First-principles data

At the HSE12 level, Ag2ZnSiO4 [Pc, no. 7] shows a unit cell volume of 209.7 Å³ and a number of formula units Z of 2.